DFT results

rhombohedral Sr-Mg-Au-Zn compound SrMg₂Au₂Zn₂ in R3̄m, #166 by r²SCAN => ε_1 at 633 nm -12, Im(ε) at 633 nm 7.3